Computed values

- non-crystalline lanthanum zirconium oxide (Zr/(La+Zr) = 0.18): r²SCAN+rVV10 (remark: a learned potential made the glass) harmonic heat capacity (500 K) 0.388 J/(g K), harmonic heat capacity (600 K) 0.396 J/(g K)
- Na₂Ni₂Co₃AlO₁₂ [#157]: r2SCAN meta-GGA density 4.58 g/cm³, energy above competing phases 96 meV/atom, cohesive energy 4.63 eV/atom
- Pb₃SeO₆ [#148], lattice parameters set to Ba₃SeO₆ values: DD-r²SCANH theoretical band gap 2.6 eV
- ordered In₀.₅Al₀.₅P [#115], antisite P on the Al sublattice: HSE06 hybrid DFT emission width at 300 K (electron capture at charge +2) 0.33 eV
- ZrOs on H-terminated diamond(111): r2SCAN meta-GGA interface energy 1.06 J/m²
- CoTe2I [C2/m]: r²SCAN+rVV10 formation energy -0.1 eV/atom
- ZrNbMn [I4mm]: r2SCAN meta-GGA net magnetic moment 0.8 μB/atom
- La₂Au₄GaSn₃ [#115], tin-119 Mössbauer spectra: r2SCAN meta-GGA mean isomer shift against CaSnO3 or SnO2 1.75 mm/s